DFT results

HSE06 + spin-orbit coupling predicts that electron transport in β-HgI2O6 has a thermoelectric power (TEP) at 600 K with doping of 1e+18 per cubic centimetre of -670 μV/K, a thermoelectric power (TEP) at 600 K with doping of 1e+19 per cubic centimetre of -472 μV/K, a thermoelectric power (TEP) at 600 K with doping of 1e+20 per cubic centimetre of -278 μV/K and a thermoelectric power (TEP) at 600 K with doping of 1e+21 per cubic centimetre of -108 μV/K.